First-principles data

According to HSE06 + SOC, electrons in the conduction band of AgAlBaF6 (space group P312) has a Seebeck coefficient α for a doping density of 1e+18/cm³ at 600 K of -520 uV/K, a Seebeck coefficient α for a doping density of 1e+19/cm³ at 600 K of -324 uV/K and a Seebeck coefficient α for a doping density of 1e+20/cm³ at 600 K of -144 uV/K.